First-principles data

* MgZr(BO₃)₂ (#15): DFT (r2SCAN) unit cell volume 359.6 Å³, number of formula units Z 4
* W2CSi (P-6m2): DFT-PBE unit cell volume 50.57 Å³, number of formula units Z 1
* Y₃Tl (#194): DFT (r2SCAN) unit cell volume 232.9 Å³, number of formula units Z 2
* Mg3Pd4Au3Sn2 (P-3m1): DFT (r2SCAN) unit cell volume (Z = 1) 204.2 Å³
* LaAl2Ga2 (P-3m1): DFT-PBE unit cell volume (5 atoms) 116.1 Å³, volume per atom 23.22 Å³
* mu-phase Ta₇Fe₆: DFT-PBE unit cell volume (hexagonal axes) 573.3 Å³, number of atoms in the cell 39
* Fe6CoPt (P4/mmm): SevenNet-l3i5 (machine-learned potential) unit cell volume 96.91 Å³, number of formula units Z 1, volume per atom 12.11 Å³
* La2AsN (P4/mmm): DFT-PBE unit cell volume (4 atoms) 98.81 Å³